Zn2NBr [Pna2_1] | DFT-r2SCAN | highest LO frequency of the IR-active modes 756 cm-1
Ba3La2(CO3)5F2 [C2/m] | DFT-r2SCAN | highest LO frequency of the IR-active modes 1551 cm-1
MnNbO3 [P-1] | r2SCAN+U and HSE06 | highest LO frequency of the IR-active modes 757 cm-1
trirutile Li2GeF6 | DFT-r2SCAN | highest LO frequency of the IR-active modes 686 cm-1
Ag2In2GeS6 [Cc] | DFT-r2SCAN | highest LO frequency of the IR-active modes 429 cm-1
ScNbCo2Sb2 [Pmn21] | DFT-r2SCAN | highest LO frequency of the IR-active modes 313 cm-1
FeHC5O4 [C2/m] | r2SCAN+U and HSE06 | highest LO frequency of the IR-active modes 3214 cm-1
Ag2BeSiS4 [I-4] | DFT-r2SCAN | highest LO frequency of the IR-active modes 569 cm-1
YSbSe3 [P2_1/m] | r2SCAN and r2SCAN+rVV10 | highest LO frequency of the IR-active modes 230 cm-1
trirutile ZnSb2O6 | DFT-r2SCAN | highest LO frequency of the IR-active modes 790 cm-1
VO2 [C2/c] | r2SCAN+U and HSE06 | highest LO frequency of the IR-active modes 875 cm-1
ScI3 [R-3] | r2SCAN and r2SCAN+rVV10 | highest LO frequency of the IR-active modes 274 cm-1